Computed values

1. CrCo5 (space group Amm2): r2SCAN field gradient Vzz (Cr) -0.37 ×10²¹ V/m², field gradient's asymmetry (Cr) 0.44, quadrupole coupling size (Cr) 1.34 MHz, highest NQR line (Cr) 0.694 MHz
2. VPd2Au6 (space group C2/m): r2SCAN field gradient Vzz (V) 1.62 ×10²¹ V/m², field gradient's asymmetry (V) 0.57, quadrupole coupling size (V) 2.04 MHz, highest NQR line (V) 0.423 MHz, field gradient Vzz (Pd) -2.80 ×10²¹ V/m², field gradient's asymmetry (Pd) 0.19
3. Al9CrO12(BO3)2 (space group P1): r2SCAN+U field gradient Vzz (Cr) -2.68 ×10²¹ V/m², field gradient's asymmetry (Cr) 0.31, quadrupole coupling size (Cr) 9.73 MHz, highest NQR line (Cr) 4.94 MHz
4. LiNpBr6 (space group R-3): r2SCAN+U field gradient Vzz (Li) -0.007 ×10²¹ V/m², field gradient's asymmetry (Li) 0.01, quadrupole coupling size (Li) 0.0063 MHz, highest NQR line (Li) 0.0032 MHz, field gradient Vzz (Br) 16.9 ×10²¹ V/m², field gradient's asymmetry (Br) 0.20
5. Ti4Ni15Al (space group P4/mmm): r2SCAN field gradient Vzz (Al) -0.03 ×10²¹ V/m²
6. HfTa2P (space group Cmcm): r2SCAN field gradient Vzz (Hf) 12.7 ×10²¹ V/m², field gradient's asymmetry (Hf) 0.75, quadrupole coupling size (Hf) 1034 MHz, highest NQR line (Hf) 208 MHz, field gradient Vzz (Ta) -15.0 ×10²¹ V/m², field gradient's asymmetry (Ta) 0.86
7. Li5ReO6 (space group C2/m): r2SCAN field gradient Vzz (Re) -6.31 ×10²¹ V/m², field gradient's asymmetry (Re) 0.29, quadrupole coupling size (Re) 296 MHz, highest NQR line (Re) 87.4 MHz
8. SrY4S5 (space group C2/m): r2SCAN field gradient Vzz (Sr) 1.29 ×10²¹ V/m², field gradient's asymmetry (Sr) 0.23, quadrupole coupling size (Sr) 9.55 MHz, highest NQR line (Sr) 1.58 MHz
9. TlBaZnBr5 (space group C2/c): r2SCAN+rVV10 field gradient Vzz (Tl) 14.1 ×10²¹ V/m², field gradient's asymmetry (Tl) 0.64, field gradient Vzz (Ba) -9.50 ×10²¹ V/m², field gradient's asymmetry (Ba) 0.38, quadrupole coupling size (Ba) 54.2 MHz, highest NQR line (Ba) 27.8 MHz
10. BaYBSe4 (space group P2_1/m): r2SCAN+rVV10 field gradient Vzz (Ba) 6.44 ×10²¹ V/m², field gradient's asymmetry (Ba) 0.09, quadrupole coupling size (Ba) 36.7 MHz, highest NQR line (Ba) 18.4 MHz, field gradient Vzz (Y) -5.60 ×10²¹ V/m², field gradient's asymmetry (Y) 0.99
11. FrCoFeF6 (space group Imma): r2SCAN+U field gradient Vzz (Fe) 4.37 ×10²¹ V/m², field gradient's asymmetry (Fe) 0.15
12. ZrTi2Ni2Pd2As4 (space group Pm): r2SCAN field gradient Vzz (Zr) -2.32 ×10²¹ V/m², field gradient's asymmetry (Zr) 0.67, quadrupole coupling size (Zr) 9.86 MHz, highest NQR line (Zr) 2.75 MHz